Calculated properties

Formula & Space group & Theory & Result \\
\hline
CoGa6Ge2 & P-62m & r²SCAN & unit cell volume (9 atoms) 149.1 Å³ \\
MnFe4PtNi2 & Cm & GGA-PBEsol & unit cell volume (Z = 2) 190.2 Å³; volume per atom 11.89 Å³ \\
HgInGaTe4 & I-4 & GGA-PBEsol & unit cell volume 455.9 Å³; number of atoms in the cell 14; volume per atom 32.57 Å³ \\
Si2C (disilicon carbide) & P4_32_12 & r2SCANh & unit cell volume 149.3 Å³; number of atoms in the cell 12 \\
YTiZn2 & P4/mmm & r²SCAN & unit cell volume (4 atoms) 75.16 Å³; volume per atom 18.79 Å³ \\
Na2GdYSe4 & R-3m & r²SCAN & unit cell volume (hexagonal axes) 620.6 Å³; number of atoms in the cell 24; volume per atom 25.86 Å³ \\
Tl3AsSe2S & Cm & GGA-PBEsol & unit cell volume (Z = 2) 379.4 Å³ \\
SrCd2P2 & P-3m1 & r²SCAN & unit cell volume (5 atoms) 119.9 Å³ \\
BaZnSb & P4/nmm & r²SCAN & unit cell volume (6 atoms) 185.3 Å³ \\
CsAu2Cd2 & I4/mmm & r2SCAN+rVV10 & unit cell volume 270.0 Å³; number of atoms in the cell 10 \\
YOI & P4/nmm & SevenNet-l3i5+D3(BJ) (machine-learned potential) & unit cell volume (6 atoms) 140.3 Å³ \\
PbHgSeTe & P2/m & PET-OMat-S (machine-learned potential) & unit cell volume 240.1 Å³; number of formula units Z 2 \\
ZnPdCl4 & C2/c & r²SCAN & unit cell volume 595.9 Å³; number of atoms in the cell 24 \\
Ba3C & Cmme & r²SCAN & unit cell volume (Z = 4) 669.1 Å³ \\
NbPtCu4 & F-43m & LDA & unit cell volume (Z = 4) 298.2 Å³ \\
CsRb2ReO4 & P-42c & r²SCAN & unit cell volume (16 atoms) 354.7 Å³ \\
Ba2Rh & P-3m1 & SOGGA & unit cell volume (3 atoms) 117.5 Å³ \\
KTaO3 (KTO) & Pm-3m & r²SCAN & unit cell volume 63.55 Å³; number of formula units Z 1 \\
MnFePd2 & I4/mmm & r²SCAN & unit cell volume 115.1 Å³; number of atoms in the cell 8 \\
CrSnSe2 & Cmcm & r2SCAN+rVV10 & unit cell volume (Z = 4) 407.7 Å³; volume per atom 25.48 Å³ \\
BaTi2O5 & C2 & MACE-MPA-0 (machine-learned potential) & unit cell volume (Z = 6) 634.8 Å³ \\
RbY2CuSe4 & Cmcm & r²SCAN & unit cell volume (Z = 4) 844.2 Å³ \\
CdHgZn6Te8 & Cm & r²SCAN & unit cell volume (32 atoms) 966.3 Å³ \\
Ag3In2(PO4)3 & Ia-3d & HSE & unit cell volume (160 atoms) 1928 Å³ \\
Ba4HfSnO8 & C2/m & WC & unit cell volume 459.7 Å³; number of formula units Z 2; volume per atom 16.42 Å³ \\
BaCaZr2O6 & P4/mmm & SevenNet-l3i5 (machine-learned potential) & unit cell volume 149.1 Å³; number of formula units Z 1 \\
Ca2InSb & Amm2 & LAK & unit cell volume 251.7 Å³; number of atoms in the cell 8 \\
HfWSi4 & Amm2 & SCAN & unit cell volume 177.0 Å³; number of formula units Z 2; volume per atom 14.75 Å³ \\
cubic barium plumbate & - & vdW-DF & unit cell volume (5 atoms) 87.78 Å³; volume per atom 17.56 Å³ \\
La2PdCuSi4 & Amm2 & GGA-PBEsol & unit cell volume 298.8 Å³; number of atoms in the cell 16; volume per atom 18.67 Å³ \\
Cu2NiAg3Al2 & Pm & MACE-MPA-0 (machine-learned potential) & unit cell volume 117.6 Å³; number of atoms in the cell 8 \\
Y2MgNi9 & R3m & r²SCAN & unit cell volume (hexagonal axes) 488.9 Å³; number of formula units Z 3 \\